First-principles data

When Al3PtRu2 (P4/mmm) is calculated with r²SCAN, the unit cell volume (6 atoms) is 81.26 Å³.
When B2 FeCo (Pm-3m) is calculated with EAM (force field), the unit cell volume (Z = 1) is 22.75 Å³.
When Zn3Mg5Cd2Te10 (Pm) is calculated with GGA-PBEsol, the unit cell volume (20 atoms) is 637.6 Å³.
We ran r²SCAN on Hg3Cs2Te2O10 (P-1) and found that its unit cell volume is 334.7 Å³, its number of atoms in the cell is 17 and its volume per atom is 19.69 Å³.